Calculated properties

Compound	Symmetry	Method	Curie–Weiss θ [K]
RbGd2Ag3Te5	Cmcm	r2SCAN+rVV10	-10
RhV2S4	C2/m	r²SCAN	-283
low-temperature 4H-SrMnO3	-	r²SCAN	-389
CoFeS2	Aem2	r²SCAN	-1010
MoRuP	P-62m	r²SCAN	46
KBaCrO4	Pnma	r2SCAN+U	2.8
Cs3RbRu2O8	P-3m1	r²SCAN	-15
Fr2NaFeF6	Fm-3m	r2SCAN+U	-2.5
La2ZnCrO6	P-1	r2SCAN+U	-0.50
Y3IrO7	P21/m	r²SCAN	-101
Fe2ScI8	C2/m	r2SCAN+U+rVV10	-42
CaMoSbO6	C2/c	r2SCAN+U	-5.4
Cu2FeInS4	I-42m	r²SCAN	-352
Na4FeU3N8	C2/m	r²SCAN	-47
Mn3Si2Se6	P-31c	r²SCAN	-265
KFe(SO4)2	C2/m	r2SCAN+U	-51